formula, symmetry, method, remark, result
CdZnS2, R3m, GGA-PBEsol, -, "cell volume V (hexagonal axes, 12 atoms) 262.6 Å³"
Cs2NbOF5, I4mm, vdW-DF-cx, -, volume of the conventional unit cell 377.5 Å³; number of formula units Z 2
InSeO3Cl, "P21/m, monoclinic", GGA-PBEsol, -, volume of the unit cell 215.8 Å³; number of atoms in the cell 12; volume per atom 17.99 Å³
theta-CuAl2, I4/mcm, revPBE, -, cell volume V (Z = 4) 182.0 Å³
LaRh2PdB, "P4/mmm, tetragonal", HSE12, -, cell volume V 77.73 Å³; number of formula units Z 1
alpha-NaH2N, Fddd, revPBE+D3(BJ), doubtful: it relaxed to a cell whose proportions differ from the given one's by over 8%, unit cell volume 670.6 Å³; number of atoms in the cell 64
Sc2Zr5GeS14, "P-1, triclinic", r²SCAN, -, cell volume V 521.6 Å³; number of formula units Z 1
Cs4SnGeBr12, "R-3m, rhombohedral", SevenNet-0 (machine-learned potential), -, "unit cell volume (hexagonal axes, 54 atoms) 2083 Å³"
LaCrTeO6, P-31c, PBE+U, -, volume of the conventional unit cell (Z = 2) 248.6 Å³
Si4H, Cmce, GGA-PBE, -, unit cell volume 781.6 Å³; number of formula units Z 8
Y5IrTe4, "R-3m, rhombohedral", r2SCAN+rVV10, -, cell volume V (hexagonal axes) 843.3 Å³; number of formula units Z 3
Hf2Au, "I4/mmm, tetragonal", HSE06+D3, -, unit-cell volume 117.7 Å³; number of formula units Z 2; volume per atom 19.62 Å³
Cs2NaFe3F12, "C2/m, monoclinic", PBE+U, -, unit cell volume 620.3 Å³; number of formula units Z 2
KWSbO6, "Ima2, orthorhombic", r²SCAN, -, unit-cell volume (36 atoms) 548.3 Å³
CaLi2, "I4/mmm, tetragonal", MACE-MPA-0 (machine-learned potential), -, volume of the conventional unit cell (Z = 2) 166.1 Å³
β-quartz SiO2, -, GGA-PBEsol, -, volume of the conventional unit cell 124.5 Å³; number of formula units Z 3
PtGa3Te, R-3m, r2SCAN+D4, -, unit cell volume (hexagonal axes) 661.2 Å³; number of atoms in the cell 30
K3WO4F, "P-43m, cubic", GGA-PBEsol, -, unit-cell volume (9 atoms) 177.1 Å³
Ba2TlSbO6, "I4/m, tetragonal", LDA, -, volume of the conventional unit cell 294.4 Å³; number of atoms in the cell 20
Cs3Cl2Br, "P-3m1, trigonal", PBEsol+D3, -, volume of the conventional unit cell (Z = 1) 254.8 Å³
C10H18N4O2, "P21212, orthorhombic", r2SCAN+rVV10, -, cell volume (68 atoms) 520.9 Å³; volume per atom 7.660 Å³
CoSi, "P21/c, monoclinic", r²SCAN, -, volume of the unit cell 84.40 Å³; number of formula units Z 4
SnGe7, "P-4m2, tetragonal", r2SCAN+SOC, -, conventional cell volume 194.4 Å³; number of formula units Z 1
NiZn2Al, "P63/mmc, hexagonal", r²SCAN, -, unit cell volume 108.6 Å³; number of atoms in the cell 8
VMoS2Te2, "R3m, rhombohedral", rev-vdW-DF2, -, cell volume V (hexagonal axes) 383.8 Å³; number of atoms in the cell 18; volume per atom 21.32 Å³
Ca2BN2(N3), R-3m, r²SCAN, -, "unit cell volume (hexagonal axes, Z = 3) 369.6 Å³; volume per atom 15.40 Å³"
CsLiCdF6, P312, MS0, -, conventional cell volume 164.9 Å³; number of formula units Z 1
Pb3Zn3SeTe5, "Cm, monoclinic", MACE-MPA-0 (machine-learned potential), doubtful: it relaxed to a cell whose proportions differ from the given one's by over 8%, unit cell volume (Z = 2) 860.0 Å³
Cs2PtF2Br2, "Pmm2, orthorhombic", GGA-PBEsol, -, volume of the conventional unit cell (Z = 1) 215.4 Å³
NiAgPd2Sn2, P3m1, r²SCAN, -, unit-cell volume (6 atoms) 99.71 Å³
MgCa2ZnO4, "Pmm2, orthorhombic", r2SCAN+D3(BJ), -, conventional cell volume (8 atoms) 110.9 Å³
EuVF6, "R-3, rhombohedral", r2SCAN+U, -, volume of the conventional unit cell (hexagonal axes) 370.8 Å³; number of atoms in the cell 24